| Formula | Symmetry | Method | Result |
|---|---|---|---|
| CaNiSb | P2₁3 | PBE | unit cell volume (12 atoms) 282.7 Å³; volume per atom 23.56 Å³ |
| CaMgO₆WY | Cm | SevenNet-0 (machine-learned potential) | unit-cell volume (20 atoms) 260.6 Å³ |
| ZnZrNb2O8 | C2/c | r2SCAN | unit cell volume (Z = 4) 538.6 Å³ |
| ordered Mg₀.₅Cd₀.₅Se | I-42d | LDA | unit cell volume 426.5 Å³; number of atoms in the cell 16 |
| BeCl₆Ra₂ | Fm-3m | r2SCAN+rVV10 | cell volume V 878.0 Å³; number of atoms in the cell 36 |
| F₄Sn | I-43m | PBEsol+D3 | cell volume 130.4 Å³; number of formula units Z 2; volume per atom 13.04 Å³ |
| AgB₂CoEr | I-4m2 | PET-OMat-S (machine-learned potential) | cell volume (10 atoms) 125.8 Å³ |
| CuO | P4₂/mmc | PBEsol | unit cell volume 42.84 Å³; number of atoms in the cell 4 |